Computed values

At the r2SCAN level, Pb2Ru2O7 [Fd-3m, cubic] shows a net moment of 0.00 μB/formula unit.
At the r2SCAN+rVV10 level, Ca6SbSe4 [Cmcm, orthorhombic] shows a net moment of 1.0 μB/formula unit.
At the PBE level, LaFe2Al10 [Cmcm, orthorhombic] shows a net moment of 0.00 μB/formula unit.
At the r2SCAN level, LaGe3 [Cmcm] shows a net moment of 0.00 μB/formula unit.
According to PBE0, AgCrP2Se6 [C2, monoclinic] has a net moment of 3.0 μB/formula unit.
At the r2SCAN level, KPtGe2 [Cmcm, orthorhombic] shows a net moment of 0.00 μB/formula unit.
According to PBEsol, Ti2W3N5 [Ama2] has a net moment of 0.00 μB/formula unit.
At the r2SCAN level, YNbCo [Pbcm, orthorhombic] shows a net moment of 0.00 μB/formula unit.
At the r2SCAN+U+rVV10 level, Rb2MoI5Br [Fmm2, orthorhombic] shows a net moment of 0.00 μB/formula unit.
At the r2SCAN level, Hf3TiO8 [I-42m, tetragonal] shows a net moment of 0.00 μB/formula unit.
According to r2SCAN, Mn3Fe2NiAl6 [Cmmm, orthorhombic] (remark: doubtful; another spin order may be lower) has a net moment of 6.70 μB/formula unit.
According to r2SCAN+U+rVV10, RbAgFe2Br8 [P-3, trigonal] has a net moment of 0.00 μB/formula unit.